Within PET-MAD, harmonic, on a structure that the potential relaxed and DFT didn't, Ga3Se4 [Pnnm] is found to have an upper-to-lower edge frequency ratio of the lowest phonon band gap (machine-learning potential, 1 if no gap) of 1.18, a MLIP zero-point energy E_ZPE of 29.1 meV/atom and a harmonic lattice entropy at 298 K from ML force field phonons of 259.7 J/(mol K).
NbSn2Bi [C2] was studied in a learned potential, harmonic, on a structure that the potential relaxed and DFT didn't, where its upper-to-lower edge frequency ratio of the lowest phonon band gap (machine-learning potential, 1 if no gap) equals 1, its MLIP zero-point energy E_ZPE equals 22.0 meV/atom and its harmonic lattice entropy at 298 K from ML force field phonons equals 175.6 J/(mol K).
Within PET-MAD, harmonic, on a structure that the potential relaxed and DFT didn't, ZnY2As2Se [R3m] is found to have an upper-to-lower edge frequency ratio of the lowest phonon band gap (machine-learning potential, 1 if no gap) of 1, a MLIP zero-point energy E_ZPE of 26.7 meV/atom and a harmonic lattice entropy at 298 K from ML force field phonons of 218.4 J/(mol K).
ScPmSiO5 [P-1] was studied in PET-OMat, harmonic, on a structure that the potential relaxed and DFT didn't, where its upper-to-lower edge frequency ratio of the lowest phonon band gap (machine-learning potential, 1 if no gap) equals 1.12, its MLIP zero-point energy E_ZPE equals 73.9 meV/atom and its harmonic lattice entropy at 298 K from ML force field phonons equals 148.0 J/(mol K).